| compound | space group | system | observed | method | result |
|---|---|---|---|---|---|
| CaO | P6$_3$/mmc | - | CaO (Fm-3m): refractive index 1.83 (at 589.3 nm, 293 K); CaO (lime, Fm-3m): refractive index 1.84 (average index) | r2SCAN shifted to the HSE06 gap | refractive index at 589 nm (E ⊥ c) 1.78; index of refraction along c at a wavelength of 589 nm 1.76 |
| Ba$_2$Au$_4$In$_3$Sn | P$\bar{4}$m2 | - | - | DFT-r2SCAN | bare conduction-electron plasma energy E$_p$ 4.19 eV; smallest principal value of unscreened ħω_p 2.63 eV; first (lowest) plasmon energy 10.12 eV; −Re(ε)/Im(ε) at a wavelength of 633 nm 0.78; solar absorptance of an opaque sample 34 %; luminous transmittance T$_{lum}$ for a 10 nm thin film 30 % |
| Si$_7$C | P$\bar{4}$3m | - | - | DFT-r2SCAN | computed band gap 0.00 eV |
| Y$_8$RhGe$_3$Te$_4$ | R$\bar{3}$m | - | - | r2SCAN+rVV10 | mean atoms-in-molecules (AIM) charge on Y 1.73 e; mean atoms-in-molecules (AIM) charge on Rh -2.00 e; mean atoms-in-molecules (AIM) charge on Ge -2.09 e; mean atoms-in-molecules (AIM) charge on Te -1.39 e |
| LiCaNpN3 | P21/m | - | - | r2SCAN shifted to the HSE06 gap | index of refraction at 589 nm for light polarized 31° from the c-axis 2.43; refractive index for 589 nm light polarised at an angle of 44° to the a-axis 2.78; index of refraction along b at a wavelength of 589 nm 3.09 |
| Lu$_2$NiSi$_6$ | C2/m | - | - | DFT-r2SCAN | volume 16.6 A^3/atom |
| Ru$_3$Nb$_5$O$_{16}$ | P1 | V$_{O}^{0}$, O-rich | - | DFT-r2SCAN | energy of formation 4.26 eV |
| Zr$_5$C$_4$O | R$\bar{3}$m | - | - | DFT-r2SCAN | C11 442 GPa; C12 107 GPa; C13 119 GPa; C33 395 GPa; C44 146 GPa; C14 5.6 GPa |
| Mg$_7$Sn$_2$Bi$_2$ | Cmmm | - | - | DFT-HSE06 | computed minimum vertical gap between the valence and conduction bands 0.18 eV; computed band-gap energy (incl. SOC) 0.00 eV |
| Ac6NpO12 | R-3 | - | - | DFT-HSE06 | computed minimum vertical gap between the valence and conduction bands 3.69 eV |
| SrMgAl | Pnma | - | - | DFT-r2SCAN | electric field gradient (EFG) V$_{zz}$ at strontium nuclei 3.19 ×10²¹ V/m²; EFG asymmetry (Sr) 0.33; unsigned quadrupole coupling constant (QCC) of Sr 23.5 MHz; highest zero-field quadrupole resonance frequency of the Sr nuclei 3.89 MHz; electric field gradient (EFG) V$_{zz}$ at magnesium nuclei 0.46 ×10²¹ V/m²; EFG asymmetry (Mg) 0.25 |
| In$_2$TeSe$_2$ | I4$_1$md | N$_{Te}$ | - | r2SCAN+rVV10 with HSE06 band edges | (0/-) acceptor level above the valence band 1.30 eV; (0/-) acceptor level below the conduction band 0.91 eV |